Calculated properties

Sr2Ag3In4Al [P-4m2] was studied in r²SCAN, where its Re(ε) at 633 nm equals -8.2 and its imaginary part of the dielectric function at 633 nm equals 16.

Cu3Mn4ThO12 [Im-3] was studied in r2SCAN+U, where its Re(ε) at 633 nm equals 3.7 and its imaginary part of the dielectric function at 633 nm equals 3.0.

Mg2Ir2Ge [P4/mbm] was studied in r²SCAN, where its Re(ε) at 633 nm equals 13 and its imaginary part of the dielectric function at 633 nm equals 13.

LaPdCuAs2 [I-4m2] was studied in r²SCAN, where its Re(ε) at 633 nm equals 1.4 and its imaginary part of the dielectric function at 633 nm equals 14.